Calculated properties

With optB86b-vdW, we obtain for half-Heusler PtSbYb an electronic DOS in a window of about ±0.4 eV centered on the Fermi energy of 0.670 states/eV per atom.
With vdW-DF2, we obtain for a cadmium atom occupying a silver lattice site (Cd_Ag) in AgBaMg2Zn (#107) (1 in 9) an electronic DOS in a window of about ±0.4 eV centered on the Fermi energy of 0.653 states/eV per atom.
With DFT-PBEsol, we obtain for an iridium atom occupying an aluminum lattice site (Ir_Al) in Al2CuO4 spinel (25% Ir) an electronic DOS in a window of about ±0.4 eV centered on the Fermi energy of 0.516 states/eV per atom, a spin polarization near the Fermi level of -40.03 %, a net magnetic moment of the simulation cell (spin only) of 1.925 μB and a highest spin moment of any atom of 0.438 μB.
With DFT-PBEsol, we obtain for C3Nb3Zr (#160) an electronic DOS in a window of about ±0.4 eV centered on the Fermi energy of 0.540 states/eV per atom.
With SCAN+rVV10, we obtain for a neutral hafnium vacancy (V_Hf) (site 2 of 2) in C4Hf2NbTi (#10) (32-atom cell) an electronic DOS in a window of about ±0.4 eV centered on the Fermi energy of 0.232 states/eV per atom.
With r²SCAN+SOC, we obtain for a neutral niobium vacancy (V_Nb) (site 2 of 3) in C2N3Nb3Ta2 (#156) (40-atom cell) an electronic DOS in a window of about ±0.4 eV centered on the Fermi energy of 0.386 states/eV per atom.
With DFT-r2SCAN, we obtain for Ir23PdTa8 (#123) an electronic DOS in a window of about ±0.4 eV centered on the Fermi energy of 0.348 states/eV per atom.
Calculations on Fe3Ni (#12) with DFT (LDA) yield an electronic DOS in a window of about ±0.4 eV centered on the Fermi energy of 1.650 states/eV per atom, a spin polarization near the Fermi level of 14.50 % and a highest spin moment of any atom of 1.865 μB.
Calculations on Ag3CuSc4 (#229) with DFT-PBEsol yield an electronic DOS in a window of about ±0.4 eV centered on the Fermi energy of 0.982 states/eV per atom, a G_VRH of 33.32 GPa, a VRH-averaged elastic modulus E of 89.29 GPa, a maximum phonon frequency at Γ (simulation cell) of 226.7 cm^-1, an alloy formation enthalpy from the Pm-3m parent compounds ScAg and ScCu of 17.58 meV/atom and a VRH Poisson's ratio of 0.340.
Calculations on Al2CuIr2Ni (#99) (-1.2% uniaxial strain along [110]) with DFT-PBEsol yield an electronic DOS in a window of about ±0.4 eV centered on the Fermi energy of 0.545 states/eV per atom, a strain energy per atom of 1.833 meV/atom and a uniaxial stress (tension positive) of -3.574 GPa.
Calculations on a neutral sulfur vacancy (V_S) (site 2 of 5) in S5Se3TaW3 (#1) (24-atom cell) with r²SCAN+D3(BJ) (remark: doubtful: the average over energy may be far from the value at the Fermi level itself, and can even change the other way) yield an electronic DOS in a window of about ±0.4 eV centered on the Fermi energy of 0.143 states/eV per atom.
With DFT-PBEsol, we obtain for Li substituting for Al (site 1 of 3) in MnAl6 (Cmcm) (1 in 24) an electronic DOS in a window of about ±0.4 eV centered on the Fermi energy of 0.425 states/eV per atom.
Calculations on the neutral zirconium self-interstitial (Zr_i) in Pd4Sb4Zr3 (#1) (33-atom cell) with DFT-r2SCAN yield an electronic DOS in a window of about ±0.4 eV centered on the Fermi energy of 0.416 states/eV per atom.
Calculations on a neutral hydrogen interstitial defect (H_i) in P4Ru6Sc (#187) (33-atom cell) with DFT-HSE06 yield an electronic DOS in a window of about ±0.4 eV centered on the Fermi energy of 0.275 states/eV per atom.
Calculations on ZnWSe4 (Pnc2) with AM05 yield an electronic DOS in a window of about ±0.4 eV centered on the Fermi energy of 0.412 states/eV per atom.
With DFT-PBEsol, we obtain for FN5Y6 (#12) (-2% biaxial strain in the (001) plane) an electronic DOS in a window of about ±0.4 eV centered on the Fermi energy of 0.196 states/eV per atom, a strain energy per atom of 12.17 meV/atom and a mean in-plane normal stress in the tension-positive convention of -6.851 GPa.